Calculated properties

monoclinic Si₁₉C₂₁ (No. 5) by DFT (r2SCAN) → theoretical VBM–CBM gap 1.6 eV
rhombohedral CsBe₂NpCl₈ (No. 148) by hybrid DFT (HSE06) → theoretical VBM–CBM gap 3.9 eV
cubic Fr₂TlAuCl₆ (No. 225) by hybrid DFT (HSE06) → theoretical VBM–CBM gap 0.0 eV
monoclinic C₁₄H₁₂CdO₈S (No. 13) by hybrid DFT (HSE06) → theoretical VBM–CBM gap 4.4 eV
tetragonal Ce₃Zn₂₂ (No. 141) by DFT (r2SCAN) → theoretical VBM–CBM gap 0.0 eV
ramsdellite-type TiO₂ by PBEsol+U → theoretical VBM–CBM gap 3.0 eV; vs experiment: TiO2 (TiO2(B)): band gap = 3.0 eV (n-type)
Cs2AuBr (P4/mmm), on the lattice of Cs2AuCl by WC → theoretical VBM–CBM gap 2.2 eV
alpha-GaTe by r2SCAN+rVV10 → theoretical VBM–CBM gap 1.3 eV; vs experiment: band gap = 1.66 eV (layered, 300 K)
SrAg2Al3 (P6/mmm) by PBEsol+SOC → theoretical VBM–CBM gap 0.0 eV
monoclinic KNaCeSe₃ (No. 11) by hybrid DFT (HSE06) → theoretical VBM–CBM gap 1.7 eV
NaNb2WO8 (P-1) by hybrid DFT (HSE06) → theoretical VBM–CBM gap 0.9 eV
monoclinic BiSb₂₄As₇S₄₈ (No. 8) by r2SCAN+D4 → theoretical VBM–CBM gap 1.5 eV
hexagonal BaAuSn (No. 194) by HSEsol → theoretical VBM–CBM gap 0.0 eV
monoclinic TiVSn₂S₈ (No. 10) by rev-vdW-DF2 → theoretical VBM–CBM gap 0.0 eV
tetragonal Co₂Pt₂Ni₃Al₇ (No. 123) by hybrid DFT (HSE06) → theoretical VBM–CBM gap 0.0 eV
tetragonal AgCdRhF₆ (No. 102) by hybrid DFT (HSE06) → theoretical VBM–CBM gap 3.3 eV